DFT-r2SCAN run on Zr2CoIr2CuAl2 (No. 115) finished: M_tot per f.u. = 0.00 μB
PBE0 run on MgHfO3 (R3c) finished: magnetic moment = 0.00 μB/formula unit
TPSS run on iron telluride (No. 63) finished: total spin moment = 0.00 μB/formula unit
DFT-r2SCAN run on CaEu4Br4F6 (I4mm) (remark: the magnetic order is undecided) finished: net moment = 28.00 μB/formula unit